Formula & Space group & Case & Theory & CBM depth below vacuum [eV] \\
\hline
SbAs3Te6 & P21/m & (10-3) surface, ending in half a plane of Te over Te, Te and As, from the bulk band edges & r2SCAN+rVV10 & 4.3 \\